Calculated properties

Q: What does optB86b-vdW give for NaAsSe2 in Pbca?
A: The formation energy is -0.55 eV/atom.

Task: estimate the r²SCAN result for In2NbTi3 in Cmmm.
Answer: magnetic moment 0.00 μB/atom

Q: What does B3PW91 give for Sb2STe2 in P2/m?
A: The onset of strong absorption (10 per μm) is 1.423 eV, the reflectance at 589 nm is 60.25 %, the refractive index at 589 nm is 6.306, the extinction coefficient at 589 nm is 3.176, the refractive index at 193 nm is 1.027 and the extinction coefficient at 193 nm is 1.830.

Q: What does r²SCAN give for Zn15Mn2Sc2 in R-3m?
A: The field gradient Vzz (Sc) is 0.13 ×10²¹ V/m², the field gradient's asymmetry (Sc) is 0.00, the quadrupole coupling size (Sc) is 0.680 MHz, the highest NQR line (Sc) is 0.146 MHz, the field gradient Vzz (Mn) is 0.42 ×10²¹ V/m² and the field gradient's asymmetry (Mn) is 0.00.